DFT results

According to B1WC, FrRb2Ag3Bi2 [R-3m] has a conventional cell volume (hexagonal axes, 24 atoms) of 842.9 Å³. According to OFR2, InGa3N2As2 [Cmm2, #35] has a unit cell volume of 279.4 Å³ and a number of formula units Z of 2. At the r²SCAN+D4 level, Cd2Mg3ZnS2Se4 [P1] shows a unit cell volume (Z = 1) of 300.0 Å³. At the DFT-HSE06 level, HgTlAlSeTe3 [P1] shows a volume of the unit cell of 231.2 Å³, a number of formula units Z of 1 and a volume per atom of 33.03 Å³. According to PET-OMat-S (machine-learned potential), TiRuGa [P-62m, #189] has a unit-cell volume of 134.5 Å³ and a number of formula units Z of 3. According to DFT-PBEsol, Na2Mg2AsP [P-4m2, #115] has a volume of the conventional unit cell of 131.4 Å³ and a number of formula units Z of 1. At the DFT-r2SCAN level, Lu2InGaC2O2 [P3m1, #156] shows a unit cell volume of 112.8 Å³ and a number of formula units Z of 1. According to DFT-HSE06, Pd8NiPt [Cmmm, #65] (remark: doubtful) has a volume of the unit cell of 295.0 Å³, a number of atoms in the cell of 20 and a volume per atom of 14.75 Å³. At the DFT-HSE06 level, La2O3 (lanthanum sesquioxide) [R-3c, #167] shows a cell volume (hexagonal axes) of 525.9 Å³ and a number of atoms in the cell of 30. According to AM05, Si3Fe [Fm-3m] has a unit cell volume (16 atoms) of 190.7 Å³ and a volume per atom of 11.92 Å³. At the optB88-vdW level, Rb3K2CuAs2 [R-3m, #166] shows a conventional cell volume (hexagonal axes) of 786.0 Å³, a number of atoms in the cell of 24 and a volume per atom of 32.75 Å³. At the DFT-PBEsol level, LiZn2AlSe4 [I-4, #82] shows a cell volume V of 358.4 Å³, a number of formula units Z of 2 and a volume per atom of 22.40 Å³.